Formula; Symmetry; Functional; Volume of the conventional unit cell (hexagonal axes, 54 atoms) [Å³]
SnCl₂; R3̄, rhombohedral; r2SCAN+rVV10; 1694